Computed values

We ran r²SCAN on Mg2Pt3Si5 (space group Cmc21) and found that its interband ε_2 at 3 eV is 15 and its interband ε_2 at 5 eV is 8.9.
When Fe3ScB2 (space group P6/mmm, No. 191) is calculated with r²SCAN, the interband ε_2 at 0.5 eV is 62, the interband ε_2 at 0.75 eV is 43, the interband ε_2 at 1 eV is 35, the interband ε_2 at 1.25 eV is 34, the interband ε_2 at 1.5 eV is 29 and the interband ε_2 at 2 eV is 19.